Computed values

Calculations on ordered Hf0.5Zr0.5N (P4/mmm, tetragonal) with vdW-DF3-opt1 yield a cell volume V of 46.66 Å³ and a number of atoms in the cell of 4.
With DFT-r2SCAN, we obtain for Al3Mg5Y4 (P-6m2, hexagonal) a cell volume V of 282.2 Å³, a number of atoms in the cell of 12 and a volume per atom of 23.52 Å³.
Calculations on NiBa2Cl6 (Fm-3m, cubic) with DFT-PBE yield a cell volume V (36 atoms) of 907.6 Å³ and a volume per atom of 25.21 Å³.
Calculations on Pt3Ni5 (I-4m2, tetragonal) with DFT-r2SCAN yield a cell volume V (16 atoms) of 200.7 Å³ and a volume per atom of 12.54 Å³.
Calculations on AlCuSSe (Cc, monoclinic) with PET-MAD-S 1.6+D3(BJ) (machine-learned potential) yield a cell volume V of 312.8 Å³, a number of formula units Z of 4 and a volume per atom of 19.55 Å³.
Calculations on H2TiTeO6 (R-3, rhombohedral) with MACE-MPA-0 (machine-learned potential) yield a cell volume V (hexagonal axes) of 266.0 Å³ and a number of atoms in the cell of 30.
Calculations on AlRh2Ni2NaKSi3 (P4mm, tetragonal) with r2SCAN+rVV10 yield a cell volume V of 179.8 Å³ and a number of atoms in the cell of 10.
Calculations on ZrTe (R-3m, rhombohedral) with DFT-r2SCAN yield a cell volume V (hexagonal axes) of 2980 Å³, a number of atoms in the cell of 120 and a volume per atom of 24.83 Å³.